| Formula | Space group | Case | Method | Result |
|---|---|---|---|---|
| In6AsSb5 | #25 | cell parameters taken from Ga6AsSb5 | r2SCAN | average nearest-neighbor distance ⟨d_NN⟩ 2.595 Å; mean distance between the indium site and the 4 closest atoms 2.624 Å |
| CsCNSe | #62 | (010) face, 6.3 Å thick | r2SCAN | average nearest-neighbor distance ⟨d_NN⟩ 1.831 Å; film thickness (nucleus to nucleus) 3.553 Å; shortest interatomic distance 1.181 Å |